First-principles data

compound & symmetry & system & functional & remark & result \\
\hline
a-B$_{17}$Fe$_{72}$Zr$_{11}$ & - & - & DFT (r2SCAN) & a learned potential made the glass; this method failed its lab check & lattice thermal conductivity at room temperature 0.81 W/m·K \\
Cu2C5NH4SBr & Pc & - & DFT (r2SCAN) & - & electron Fröhlich coupling constant 2.00; electron polaron stabilization energy 36 meV; electron effective mass including polaronic renormalisation 3.4 m_e; Fröhlich polaron coupling constant for holes 1.47; polaronic binding energy of a hole 28 meV \\
AlCd$_{2}$NO$_{2}$ & Cmc2$_{1}$, orthorhombic & - & DFT (r2SCAN) & - & mean atomic volume 14 Å³/atom \\
F$_{3}$O$_{3}$V$_{2}$ & P1, triclinic & - & hybrid DFT (HSE06) & - & size of the largest magnetic moment inside any vanadium atomic sphere 0.75 μB; size of the largest magnetic moment inside any oxygen atomic sphere 0.13 μB \\
K2Sr(SO4)2 & R-3m & - & DFT (r2SCAN) & without LO-TO splitting & highest phonon wavenumber at q = 0 (without LO–TO splitting) 1158 cm^-1 \\
filled skutterudite Fe$_{4}$GdP$_{12}$ & - & - & DFT (r2SCAN) & metallic, and in good metals electrons carry most of the heat & Pugh ratio (K/G) 1.25; compressional wave velocity 7.97 km s⁻¹; transverse sound velocity 4.96 km s⁻¹; average speed of sound 5.47 km s⁻¹; θ$_{D}$ 679 K; minimum lattice contribution to the thermal conductivity 1.7 W/m·K \\
MoO2Cl2·H2O & Pmn21 & - & r2SCAN+rVV10 and r2SCAN & - & C11 31.4 GPa; C12 16.5 GPa; C13 12.5 GPa; C22 85.3 GPa; C23 15.9 GPa; C33 36.7 GPa \\
Tl3ThBr7 & Cm & Tl 4f7/2 core level & hybrid DFT (HSE06) & - & core-level-to-VBM binding energy difference 115.73 eV \\
Al$_{4}$V & Im$\bar{3}$m, cubic & - & r2SCAN+SOC & - & calculated band gap E$_{g}$ 0.0 eV \\
Au$_{3}$Cu$_{5}$ & Cmmm, orthorhombic & ε$_{biax}$ = -2.4% in the (001) plane & DFT (r2SCAN) & - & wavenumber of the lowest-lying optical phonon at the Brillouin zone centre (negative if imaginary) 52.14 cm^-1 \\
Al$_{2}$C$_{3}$Ta$_{2}$Ti$_{3}$ & R3m, rhombohedral & neutral Ti vacancy (V$_{\mathrm{Ti}}$) (site 2 of 3), 40 atoms per supercell, pure elements as reference & SOGGA & doubtful: it includes the strain energy of another functional's geometry & E$_{f}$ 5.3 eV \\
Mg$_{4}$Pb$_{3}$SnSr$_{4}$ & Pm, monoclinic & at the lattice parameters of Sr$_{4}$Mg$_{4}$Ga$_{3}$Sn & DFT (r2SCAN) & - & DOS near E$_{F}$ (about ±0.4 eV) 0.115 states/eV per atom \\
Pd$_{4}$Pt$_{5}$Rh & P4/mmm, tetragonal & - & DFT (r2SCAN) & - & mean atomic volume 15 Å³/atom \\
AsTe & P$\bar{1}$, triclinic & at T = 300 K & r2SCAN+rVV10 & - & phonon thermal conductivity along the a axis 1.3 W/m·K; b-direction phonon thermal conductivity k$_{ph}$ 0.66 W/m·K; c-axis phonon thermal conductivity k$_{ph}$ 0.74 W/m·K \\
Ba$_{2}$NSbZn & P2$_{1}$/m, monoclinic & - & r2SCAN and r2SCAN+rVV10 & - & ε(0) 22 \\
As$_{3}$Cd$_{2}$Ge$_{2}$P & C2, monoclinic & O substituting for As (O$_{\mathrm{As}}$), Wyck. 4c, x/a = 0.25, y/b = 0.26, z/c = 0.72 & r2SCAN+rVV10 with HSE06 band edges & further charges may be stable & zero-phonon line for hole capture in charge state 0 0.42 eV; reorganization energy for hole capture by the q = 0 defect 0.43 eV; ⟨ħω⟩ (h⁺ capture, initial q = 0) 13 meV; S (Huang–Rhys, lower bound) for h⁺ capture at q = 0 33.5; classical nonradiative hole-trapping barrier (defect charge 0 before capture) 0.00 eV \\